Task: estimate the DFT-r2SCAN result for orthorhombic Mg3 Pd3 Zn2 [Immm].
Answer: unit cell volume 245.6 Å³, number of formula units Z 2 and volume per atom 15.35 Å³

Task: estimate the LC-ωPBE result for trigonal Al1 B1 P2 [P3m1].
Answer: unit cell volume 61.78 Å³ and number of atoms in the cell 4

Q: What does DFT-r2SCAN give for vacancy-ordered double perovskite rubidium hexabromopalladate?
A: The unit cell volume (Z = 4) is 1149 Å³.

Task: estimate the DFT-PBEsol result for tetragonal ordered Ga₀.₅Sc₀.₅BN₂ [I4̄m2].
Answer: unit cell volume 154.1 Å³, number of atoms in the cell 16 and volume per atom 9.634 Å³

Task: estimate the DFT-r2SCAN result for tetragonal Cl4 K2 S1 [I4/mmm].
Answer: unit cell volume 410.6 Å³ and number of formula units Z 2

Task: estimate the DFT-PBEsol result for tetragonal As3 Ga5 N2 [I4̄m2].
Answer: unit cell volume (Z = 2) 347.7 Å³

Task: estimate the DFT-PBEsol result for monoclinic Ba1 Li2 S1 Se2 Sn1 Te1 [Cm].
Answer: unit cell volume 432.0 Å³ and number of formula units Z 2

Task: estimate the DFT-r2SCAN result for cubic Au2 Cd1 Lu1 [Fm3̄m].
Answer: unit cell volume 319.4 Å³ and number of formula units Z 4

Q: What does EAM (force field) give for orthorhombic Co1 Fe2 Pt1 [Pmmm]?
A: The unit cell volume (Z = 1) is 47.76 Å³.

Task: estimate the DFT-PBEsol result for monoclinic Nb1 Si4 Ti1 Zr2 [Pm].
Answer: unit cell volume 128.5 Å³ and number of formula units Z 1

Task: estimate the DFT-PBE result for Ca2VGeO6 [P4/mmm].
Answer: unit cell volume (10 atoms) 110.9 Å³ and volume per atom 11.09 Å³

Q: What does r²SCAN+rVV10 give for monoclinic beryllium fluoride (BeF₂) [Cm]?
A: The unit cell volume is 1113 Å³, the number of atoms in the cell is 72 and the volume per atom is 15.46 Å³.

Task: estimate the DFT-PBE result for δ′-NbN [P63/mmc].
Answer: unit cell volume (4 atoms) 42.87 Å³

Q: What does r²SCAN+U give for orthorhombic F11 Ni2 Tl7 [Imm2]?
A: The unit cell volume (Z = 2) is 739.6 Å³.

Task: estimate the DFT-PBEsol result for D022 trinickel aluminide.
Answer: unit cell volume 87.59 Å³ and number of atoms in the cell 8

Q: What does DFT-r2SCAN give for tetragonal Ag1 Cu3 Pd2 [P4/mmm]?
A: The unit cell volume is 81.48 Å³ and the number of formula units Z is 1.

Q: What does MACE-MPA-0 (machine-learned potential) give for delafossite copper scandium oxide [R3̄m]?
A: The unit cell volume (hexagonal axes) is 157.4 Å³, the number of atoms in the cell is 12 and the volume per atom is 13.12 Å³.

Q: What does r²SCAN+SOC give for orthorhombic ordered In₀.₂₅Al₀.₇₅P₀.₅Sb₀.₂₅As₀.₂₅ [Amm2]?
A: The unit cell volume (16 atoms) is 390.3 Å³.

Task: estimate the r²SCAN+rVV10 result for C22Br14 [C2/m].
Answer: unit cell volume 1417 Å³ and number of formula units Z 2

Q: What does DFT-r2SCAN give for tetragonal Ge2 Hf2 I1 P1 [P4mm]?
A: The unit cell volume (6 atoms) is 124.2 Å³.

Q: What does DFT-PBE give for SrCu2O2 [I41/amd]?
A: The unit cell volume is 304.0 Å³ and the number of atoms in the cell is 20.

Task: estimate the r²SCAN+D4 result for rhombohedral Bi1 Cu1 S2 [R3̄m].
Answer: unit cell volume (hexagonal axes) 321.4 Å³ and number of atoms in the cell 12

Task: estimate the rVV10 result for monoclinic As1 Bi2 P3 [Cm].
Answer: unit cell volume 323.9 Å³, number of formula units Z 2 and volume per atom 26.99 Å³

Q: What does DFT-r2SCAN give for tetragonal Bi1 Mg3 Pd2 Rh2 [P4/nmm]?
A: The unit cell volume (16 atoms) is 288.0 Å³.

Q: What does DFT-PBE give for trigonal Cd1 Lu2 Te5 Tl2 [P3m1]?
A: The unit cell volume is 347.7 Å³ and the number of formula units Z is 1.

Q: What does PET-OMat-S+D3(BJ) (machine-learned potential) give for monoclinic Ag1 B1 S2 [C2/c]?
A: The unit cell volume is 298.8 Å³, the number of formula units Z is 4 and the volume per atom is 18.68 Å³.

Q: What does Stillinger-Weber (force field) give for trigonal Se5 Te3 Zn8 [P3m1]?
A: The unit cell volume is 399.0 Å³ and the number of formula units Z is 1.

Task: estimate the DFT-HSE06 result for hexagonal Cs1 S2 Sc1 [P6₃/mmc].
Answer: unit cell volume 206.3 Å³ and number of atoms in the cell 8

Task: estimate the DFT-r2SCAN result for orthorhombic Ba3 O4 Sr1 [Amm2].
Answer: unit cell volume 415.6 Å³ and number of formula units Z 2

Q: What does r²SCAN+rVV10 give for monoclinic S4 Ta1 Tl1 [C2/c]?
A: The unit cell volume is 606.7 Å³ and the number of atoms in the cell is 24.

Task: estimate the r²SCAN+rVV10 result for tetragonal Ag1 In2 P1 S2 [I4̄m2].
Answer: unit cell volume 296.3 Å³, number of formula units Z 2 and volume per atom 24.69 Å³

Task: estimate the r²SCAN+rVV10 result for monoclinic Pd1 Ru1 Te4 [P2₁/c].
Answer: unit cell volume 278.8 Å³ and number of formula units Z 2